Calculated properties

| Crystal | Symmetry | Case | Functional | Remark | Result | expt. |
|---|---|---|---|---|---|---|
| orthorhombic SiSe2 | Ibam | at 600 K | r2SCAN+rVV10 | - | lattice thermal conductivity 2.4 W/(m K); isotopically pure lattice thermal conductivity 2.4 W/(m K); lattice thermal conductivity in 100 nm grains 2.1 W/(m K); lattice thermal diffusivity 1.7 mm²/s; isochoric heat capacity 1.43 MJ/(m³ K); heat capacity weighted anharmonic linewidth percent of frequency 4.5 | - |
| tetragonal CrCaC | No. 129 | - | r2SCAN+rVV10 | - | mean Bader basin volume (Ca) 20.1 Å³; mean Bader basin volume (Cr) 9.5 Å³; mean Bader basin volume (C) 18.8 Å³ | - |
| paraelectric Al₂BaO₄ | - | [11̄00] axis strained uniaxially by +0.75% | PET-MAD-S 1.6+D3(BJ) (machine-learned potential) | - | lowest optical phonon at the zone centre (negative if imaginary) 68.59 cm⁻¹ | - |
| monoclinic HfY₁₅O₂₄ | No. 5 | - | r2SCAN meta-GGA | - | net spin moment (with spin-orbit coupling) 1.00 μB per formula unit | - |
| tetragonal ZnMgSi₂As₄ | No. 82 | - | r2SCAN meta-GGA | - | strongest Raman line 136 cm-1; strongest Raman line percent of area 32; strongest Raman line efficiency 1100 ×10⁻⁹ per cm per sr; total Raman efficiency 3600 ×10⁻⁹ per cm per sr; mean electronic permittivity 9.90 | - |
| orthorhombic Al₂SiO₅ | No. 58 | aluminum-site manganese, atomic position 4e: 0, 0, 0.24 | HSE06 hybrid DFT | further charges may be stable | transition level above valence band (+1/0) 1.40 eV; transition level below conduction band (+1/0) 5.43 eV; transition level above valence band (0/-1) 4.07 eV; transition level below conduction band (0/-1) 2.75 eV | - |
| SrCo3Ga2 | P6/mmm | - | r2SCAN meta-GGA | - | unscreened plasma energy of free electrons 4.10 eV; least unscreened plasma energy over polarisations 3.56 eV; lowest plasmon 14.10 eV; plasmonic quality −ε1/ε2 at 633 nm 0.33; sunlight absorbed by an opaque piece 44 %; daylight through a 10 nm film 37 % | - |
| tetragonal SnMg₂GeP₄ | No. 82 | tin-site aluminum | HSE06 hybrid DFT | further charges may be stable | transition level above valence band (0/-1) 0.06 eV; transition level below conduction band (0/-1) 2.21 eV | - |
| monoclinic Co₂CuF₉ | No. 5 | - | r2SCAN+U | - | nearest neighbours (Co–F) 1.83 Å; nearest neighbours (Cu–F) 1.87 Å | - |
| La2(CN2)NBr | Cmmm | - | r2SCAN meta-GGA | - | distance to the next valence band 0.34 eV | - |
| CuInSiS4 | I-4 | - | r2SCAN meta-GGA | - | largest Pockels coefficient 5.94 pm/V; largest n3r 92.0 pm/V; largest n3r over the permittivity along the field 10.3 pm/V | - |
| Bi2Se3 | P21/m | - | r2SCAN+rVV10 | - | mean electron mass 0.22 electron masses | Bi2Se3 (R-3m): electron mass = 0.155 m_e |